r2SCAN meta-GGA predicts that tetragonal dimanganese boride has a spin moment per Mn atom of 2.62 Bohr magnetons and a spin moment per B atom of 0.01 Bohr magnetons.